We ran r²SCAN on CaAuZnGe$_2$ (space group I$\bar{4}$m2) and found that its volume of the unit cell (Z = 2) is 195.9 Å³.